trigonal magnesium antimonide; strained cells' levels (r²SCAN, without spin-orbit coupling); hole deformation potential Ξh: 3.8 eV
chalcopyrite CdGeP2 (I-42d), temperature: 300, bands: hse06, carriers: holes, doping: 19; strained cells' levels (r²SCAN, without spin-orbit coupling); hole deformation potential Ξh: 1.1 eV